Computed values

Within LDA, tetragonal ZrV3P2 [#107] is found to have a volume of the conventional unit cell of 163.5 Å³ and a number of formula units Z of 2.
monoclinic Sn3(P2O7)2 [#14] was studied in r2SCAN, where its volume of the conventional unit cell equals 607.7 Å³ and its number of atoms in the cell equals 42.
orthorhombic Y3Ni2Ge3 [#63] was studied in r2SCAN, where its volume of the conventional unit cell (32 atoms) equals 607.4 Å³.
monoclinic NbSiC2 [#6] was studied in PBE, where its volume of the conventional unit cell (20 atoms) equals 247.6 Å³.